DFT results

Crystal	Space group	Theory	net magnetic moment μ [Bohr magnetons per atom]
FeClF2	P42/mnm	r2SCAN+U	0.00
CsB3Br3	Fm-3m	PBE	0.00